First-principles data

Calculations on La5Ag4Au intermetallic (space group P4/mmm) with r²SCAN yield a unit cell volume (Z = 1) of 276.1 Å³.